Computed values

| Compound | Space group | Theory | Result |
|---|---|---|---|
| MoGeAs | P3$_{2}$12 | HSE06 | cell volume (Z = 3) 138.3 Å³ |
| AgBiV$_{4}$O$_{12}$ | P-1 | PET-OMAD-S (machine-learned potential) | cell volume 267.7 Å³; number of formula units Z 1 |
| SrSe2 | C2/m | PBEsol | cell volume 162.2 Å³; number of atoms in the cell 6; volume per atom 27.04 Å³ |
| Cu$_{6}$PtO$_{8}$ | P2/m | r²SCAN | cell volume 183.3 Å³; number of formula units Z 1 |
| Cl3IPt | C2/m, #12 | rVV10 | cell volume (20 atoms) 510.1 Å³; volume per atom 25.51 Å³ |
| Ti$_{3}$Sn$_{2}$S$_{5}$Se$_{5}$ | P3m1 | rVV10 | cell volume (Z = 1) 343.1 Å³; volume per atom 22.87 Å³ |
| NaBaHfBiO$_{6}$ | P4/nmm | PBE | cell volume (20 atoms) 293.4 Å³ |
| MnFeGa$_{2}$ | I4/mmm | r²SCAN | cell volume (Z = 2) 107.6 Å³; volume per atom 13.45 Å³ |
| GeTa$_{2}$O$_{6}$ | P-1 | r²SCAN | cell volume (Z = 2) 227.2 Å³; volume per atom 12.62 Å³ |
| Ga$_{2}$S$_{2}$Te | I4$_{1}$md | PET-OMAD-S (machine-learned potential) | cell volume (20 atoms) 502.0 Å³ |
| γ-InSe | R3m | PBE+D3 | cell volume (hexagonal axes, Z = 6) 351.5 Å³ |
| CaHfO2(OH)2 | P21/c | r2SCAN+rVV10 | cell volume 166.2 Å³; number of atoms in the cell 16 |
| RaAgPoF | P4/nmm | HSE06 | cell volume (Z = 2) 222.7 Å³ |
| Cs$_{5}$AuO$_{2}$Se | P4/mmm | r2SCAN+D4 | cell volume 334.2 Å³; number of atoms in the cell 9 |
| Mg2Pb3S3Se2 | R-3m | HSE06 | cell volume (hexagonal axes, Z = 3) 718.3 Å³; volume per atom 23.94 Å³ |
| Cs$_{2}$HgSn$_{3}$S$_{8}$ | P2$_{1}$2$_{1}$2$_{1}$ | MS2 | cell volume (Z = 4) 1830 Å³ |